Calculated properties

| crystal | symmetry | case | functional | calculated widest gap near the Fermi level [eV] | calculated gap between filled and empty levels [eV] |
|---|---|---|---|---|---|
| MoSe₂Te₂W | Pmm2 | neutral Se antisite on the Te site (Se_Te) (next to 3 W), 24-atom cell | DFT-HSE06 | 1.218 | 1.218 |
| calcium zirconium fluoride CaZrF₆ | Cmme | - | r²SCAN+D3(BJ) | 7.107 | 7.107 |